Simulation summary

We ran Boltzmann equation in r2SCAN on ordered Ge0.5Si0.5O2 (space group P3121, trigonal) (temperature: 300) and found that its directionally averaged lattice thermal conductivity κ_L at 300 K from the r2SCAN phonon BTE is 6.32 W/(m·K), its smallest principal value of the lattice thermal conductivity tensor at 300 K from the Boltzmann transport equation with r²SCAN is 4.77 W/(m·K), its lattice thermal conductivity anisotropy ratio κ_max/κ_min at 300 K (BTE, r2SCAN) is 1.97, its r2SCAN average phonon linewidth-to-frequency ratio at 300 K is 1.6 % and its wave-like tunneling fraction of the lattice thermal conductivity at 300 K from the Boltzmann transport equation with r2SCAN is 5.82 %.